First-principles data

Crystal  Space group  Theory  Remark  Formation energy [eV per atom]  observed
monoclinic Be$_2$Si$_2$P$_3$Bi  C2  N12  -  -0.1  -
Sr2PtNi3  R-3m  BLYP  doubtful: it includes the strain energy of another functional's geometry  -0.4  -
rhombohedral Mg$_2$InUS$_6$  R3  DFT (r2SCAN)  -  -1.4  -
tetragonal Ti$_2$SiN$_4$  P$\bar{4}$m2  DFT (r2SCAN)  -  -1.4  -
trigonal Sn$_2$Sb$_2$Se$_5$  P$\bar{3}$m1  HSE06+D3  -  -0.3  Sn2Sb2Se5 (phase not stated): formation enthalpy = -338.6 kJ/mol (298 K, EMF)
Cd3ZnS4  R3m  DFT (PBEsol)  -  -0.7  -
orthorhombic Y$_3$Ge$_7$  Cmmm  DFT (r2SCAN)  -  -0.5  -
WAl4  Cmmm  DFT (PBEsol)  -  0.3  -